DFT results

Electrons in ZrZn in Pm-3m was studied in r2SCAN + SOC (remark: The undoped crystal's own electrons and holes change the coefficient by 10 μV/K or more up to 10²⁰ per cm³ at 300 K, up to 10²¹ at 600 K and up to 10²¹ at 900 K, and the second set's often at heavier doping and lower temperature too. Those values, of which some even have their sign reversed, hang on the overlap, and on giving electrons and holes the same relaxation time. HSE06 gives these bands no gap), where its Seebeck coefficient at room temperature and a carrier concentration of 1e+18 cm⁻³ equals 19 uV/K, its Seebeck coefficient at room temperature and a carrier concentration of 1e+19 cm⁻³ equals 18 uV/K, its Seebeck coefficient at room temperature and a carrier concentration of 1e+20 cm⁻³ equals 11 uV/K and its Seebeck coefficient at room temperature and a carrier concentration of 1e+21 cm⁻³ equals -40 uV/K.